MoO5Te in Cc, #9 by r²SCAN → mean Bader basin volume (Mo) 8.9 Å³, mean Bader basin volume (Te) 16.8 Å³, mean Bader basin volume (O) 15.0 Å³
NY3Zn in Pnma, #62 by r²SCAN, harmonic → top of the phonon spectrum by r2SCAN 460 cm⁻¹, lowest phonon among the waves that double the cell (negative if imaginary) by r2SCAN 22 cm⁻¹, ratio of the lowest phonon gap's upper edge to its lower (1 if there is no gap) by r2SCAN 1.22, harmonic heat capacity per volume at 298 K by r2SCAN 1.785 MJ/(m³·K)